Calculated properties

triclinic CuZn$_3$Ti$_4$N$_8$ (No. 1) | DFT (r2SCAN) | magnetization M 0.00 μB per atom
CePaV2O8 (C2) | r2SCAN+U | magnetization M 0.25 μB per atom
triclinic Ag$_{16}$Ge$_7$O$_{20}$(PO$_4$) (No. 1) | hybrid DFT (HSE06) | magnetization M 0.00 μB per atom
Zr2Nb12N (P4mm) | DFT (r2SCAN) | magnetization M 0.00 μB per atom
rhombohedral LiRuO$_3$ (No. 148) | DFT (r2SCAN) | magnetization M 0.00 μB per atom
monoclinic MnCr(PO$_4$)$_2$ (No. 11) | r2SCAN+U | magnetization M 0.00 μB per atom
tetragonal CrCo$_2$Ge (No. 123), external pressure of 6 GPa | PBEsol+SOC | magnetization M 1.00 μB per atom
monoclinic SrRh$_3$O$_6$ (No. 11) | DFT (r2SCAN) (remark: the magnetic order is undecided) | magnetization M 0.00 μB per atom
Zn(NO2)F3 (P63/m) | HSE06+D3 | magnetization M 0.00 μB per atom
ilmenite-type sodium manganese trichloride, biaxially strained by +1.5% in the (11-20) plane | optB86b-vdW | magnetization M 1.00 μB per atom
tetragonal Sr$_2$NbO$_4$ (No. 139) | DFT (r2SCAN) | magnetization M 0.00 μB per atom
tetragonal MnFeHfSi$_2$(100) (No. 119), slab thickness = 7.4 Å | DFT-LDA | magnetization M 0.50 μB per atom
orthorhombic trifluorosulfonium tetrafluoroborate (No. 36) | r2SCAN+rVV10 | magnetization M 0.00 μB per atom
orthorhombic Sc$_2$Zr$_5$In (No. 38) | DFT (r2SCAN) | magnetization M 0.00 μB per atom
AlV2F9 (P-3m1) | r2SCAN+U | magnetization M 0.00 μB per atom
orthorhombic CaNiAs$_2$ (No. 63) | DFT (r2SCAN) | magnetization M 0.00 μB per atom
Co4Ti3Al (Im-3m), on the lattice of Co4Ti3Fe | r2SCAN+rVV10 | magnetization M 0.36 μB per atom
monoclinic MoGa$_2$Si (No. 14) | DFT (r2SCAN) | magnetization M 0.00 μB per atom
triclinic TlNbI$_2$Br$_4$ (No. 1) | r2SCAN+rVV10 | magnetization M 0.00 μB per atom
orthorhombic Au$_2$SnO$_4$ (No. 38) | r2SCAN+rVV10 | magnetization M 0.00 μB per atom
trigonal In$_2$Te (No. 164) | HSE06+D3 | magnetization M 0.00 μB per atom
Mg2EuAs2 (P-3m1), -1.5% biaxial strain in the (0001) plane | DFT (r2SCAN) | magnetization M 1.40 μB per atom
orthorhombic Ti$_7$C$_6$N (No. 71) | DFT (r2SCAN) | magnetization M 0.00 μB per atom
orthorhombic Ga$_2$CrSbO$_8$ (No. 65) | r2SCAN+U | magnetization M 0.00 μB per atom
Ac3AlS6 (Cmc21) | r2SCAN+rVV10 | magnetization M 0.00 μB per atom
monoclinic Ti$_{22}$N$_{29}$ (No. 12) | DFT (r2SCAN) | magnetization M 0.00 μB per atom
monoclinic FeV$_2$TeSe$_5$ (No. 8) | r2SCAN+rVV10 (remark: doubtful) | magnetization M 0.21 μB per atom
Zn3Mn5O8 (P-4) | r2SCAN+U | magnetization M 0.00 μB per atom
monoclinic CsVSe$_2$(001) (No. 15), slab thickness = 5.3 Å | r2SCAN+rVV10 | magnetization M 0.50 μB per atom
trigonal MgMn$_2$Zn (No. 156) | DFT (r2SCAN) | magnetization M 0.00 μB per atom
tetragonal CoNiZn$_2$ (No. 139) | DFT (r2SCAN) | magnetization M 0.00 μB per atom
FeBi2SnO6 (P21/c), (010) surface, 12.0 Å film | PBEsol+U | magnetization M 0.40 μB per atom